DFT results

Compound, Symmetry, Case, Functional, Force from third-order IFCs as % of that from second-order IFCs at classical thermal displacements, Four-phonon scattering as a percentage of all scattering of heat-carrying phonons, Tunnelling contribution as a percentage of thermal conductivity
scheelite-type HfSiO4, "I4_1/a, No. 88", temp. 600 K, r2SCAN, 16, 5, 7
Ba2MgH6, "P-3m1, No. 164", temp. 300 K, r2SCAN, 18, 5, 4
Y2Ge2O7, "P4_32_12, No. 96", temp. 600 K, r2SCAN, 21, 15, 32
iridarsenite (IrAs2), -, temp. 300 K, r2SCAN, 11, 2, 0.00